Computed values

MoNiAl2 intermetallic (space group Fm-3m, cubic) by DFT-LDA -> lowest zone-center optical phonon frequency (negative if imaginary) 189.5 cm⁻¹
LuIn2Ga2N5 (space group Immm) by SevenNet-0 (machine-learned potential) -> lowest zone-center optical phonon frequency (negative if imaginary) -245.8 cm⁻¹
CdSbO2F (space group P21/m, monoclinic), (100) biaxial strain, ε = -0.5% by rVV10 -> lowest zone-center optical phonon frequency (negative if imaginary) -31.84 cm⁻¹
ScRhCoIn intermetallic (space group F-43m, cubic) by SevenNet-0 (machine-learned potential) -> lowest zone-center optical phonon frequency (negative if imaginary) 108.2 cm⁻¹
TiNb2CN2 (space group I4/mmm, tetragonal) by DFT (PBEsol) -> lowest zone-center optical phonon frequency (negative if imaginary) 137.7 cm⁻¹
Sb4S3SeTe2 (space group R3m) by rVV10 -> lowest zone-center optical phonon frequency (negative if imaginary) 14.99 cm⁻¹
MnIrCoPb intermetallic (space group F-43m, cubic), at a pressure of 12 GPa by SevenNet-0 (machine-learned potential) -> lowest zone-center optical phonon frequency (negative if imaginary) 118.1 cm⁻¹
cerium iron germanide CeFeGe3 (space group I4mm, tetragonal), -1% uniaxial strain parallel to [001] by DFT (PBEsol) -> lowest zone-center optical phonon frequency (negative if imaginary) 108.2 cm⁻¹
Mg3ZnSe4 (space group R-3m) by MACE-MPA-0 (machine-learned potential) -> lowest zone-center optical phonon frequency (negative if imaginary) 50.59 cm⁻¹
ZnTe (space group P6422), +2.25% uniaxial strain along [0001], other dimensions held by DFT-LDA -> lowest zone-center optical phonon frequency (negative if imaginary) 37.18 cm⁻¹
tetragonal zircon BiVO4 (space group I41/amd, tetragonal), (001) biaxial strain, ε = +1.5% by r2SCAN meta-GGA -> lowest zone-center optical phonon frequency (negative if imaginary) 47.34 cm⁻¹
In5PAsSb3 (space group Imm2, orthorhombic) by r2SCAN meta-GGA -> lowest zone-center optical phonon frequency (negative if imaginary) 35.91 cm⁻¹, average lattice thermal conductivity at room temperature 9.374 W m-1 K-1, average κL at room temperature (isotopically pure) 9.404 W m-1 K-1